formula	symmetry	method	remark	magnetic moment [μB/formula unit]
CoPt	Pm-3m	revTPSS	another spin order may be lower	2.35
K2BaPb	Pmmn	r2SCAN meta-GGA	-	0.00
Ge2V2Te5	P-3m1	DFT-LDA	another spin order may be lower	4.14
Ti5N6	C2/m	r2SCAN meta-GGA	-	0.00
Ti5CuSb3	P6_3/mcm	r2SCAN+rVV10	-	0.00
NaHfVSe4	Cm	r2SCAN+rVV10	-	0.00
RbXeF5	Cmcm	r2SCAN meta-GGA	-	0.00
Mn5Ge3N8	P1	r2SCAN meta-GGA	-	0.00
A-type Pr2O3	P-3m1	DFT (PBE)	other calculations of this phase find no net moment	4.0
SnSb2Te3	P-3m1	r2SCAN meta-GGA	-	0.00
Ca2MnO3	Immm	DFT-LDA	-	0.00
LiLa2RuO6	C2/m	M06	another spin order may be lower	3.0
SiAsTe3	R-3	r2SCAN+rVV10	-	0.00
UNp3N4	I4/mmm	r2SCAN meta-GGA	-	0.00
CsCl-type MgRh	Pm-3m	r2SCAN meta-GGA	-	0.00
PdPtSeBr2	Cm	r2SCAN+rVV10	-	0.00
CuS2	Pnnm	r2SCAN meta-GGA	-	0.00
beta-manganese sulfide	F-43m	r2SCAN+rVV10	-	0.00
Rb2CuInCl6	R3	r2SCAN+rVV10	-	0.00
Co2PdS4	R3m	DFT (PBEsol)	-	0.00
Hg2S	Pnma	r2SCAN+rVV10	-	0.00
Th2HSe	P4/nmm	r2SCAN meta-GGA	-	0.00
BaPaBr6	C2/m	r2SCAN+rVV10	-	1.00
InGaTe3	Cc	r2SCAN meta-GGA	-	0.00
hexagonal FeGe	P6/mmm	r2SCAN0	-	2.8
BeSiP2	I-42d	r2SCAN+rVV10	-	0.00
DyAgSi	P-62m	DFT (PBEsol)	other calculations of this phase find no net moment	4.83
Al6C3N2	R-3m	r2SCAN+rVV10	-	0.00
KSn(OH)3	R3	r2SCAN+rVV10	-	0.00
MnBe2Sb	P3m1	r2SCAN+rVV10	-	0.00
KAuS2	Pmmm	r2SCAN+rVV10	-	0.00
Rb2CdU2Se6	C2/m	r2SCAN+rVV10	-	4.00